Simulation summary

orthorhombic Y3RhIr2Al2Sn [Amm2] / r²SCAN / field gradient Vzz (Rh) -1.14 ×10²¹ V/m² / field gradient Vzz (Al) 0.90 ×10²¹ V/m² / field gradient's asymmetry (Al) 0.39 / quadrupole coupling size (Al) 3.20 MHz / highest NQR line (Al) 0.933 MHz
Ag2SnSiTe4 [Fmm2], (110) surface, ending in Te over Te and Ag2SnSi / r2SCAN+rVV10 / tensile surface stress averaged over directions 0.3 N/m
Ga4BAs5 [I-4], Ge substituting for As (next to 4 Ga), 1 in 15 / rSCAN (remark: doubtful: it includes the strain energy of another functional's geometry) / substitution energy 1.52 eV
monoclinic scandium zirconium titanium nitride Sc3Zr2TiN6 [C2/m] / r²SCAN / plasma frequency 5.16 eV / rms Fermi velocity 6.34 ×10⁵ m/s / resistivity times mean free path 12.3 ×10⁻¹⁶ Ω m² / lowest plasma frequency 4.75 eV / highest plasma frequency 5.37 eV / resistivity times mean free path along best axis 11.1 ×10⁻¹⁶ Ω m²
orthorhombic ZnGaON [Pca21], free carriers (electrons) / HSE06+SOC / highest power factor over relaxation time (300 K) 1.9 ×10¹⁰ W/(m K² s) / highest power factor over relaxation time (600 K) 5.3 ×10¹⁰ W/(m K² s) / highest power factor over relaxation time (900 K) 9.5 ×10¹⁰ W/(m K² s)
LT-TiPtGe, -1% strain applied along the [001] axis / LDA / lowest optical phonon at the zone centre (negative if imaginary) 203.2 cm⁻¹
LaCd(110)/YInO3(11-20) interface / r2SCAN+rVV10 / shortest distance across 2.20 Å / interface dipole 0.15 eV
rhombohedral Sc-Mg-Ru compound Sc3MgRu4 [R-3m], 99Ru Mössbauer spectrum / r²SCAN / mean isomer shift against Ru metal -0.20 mm/s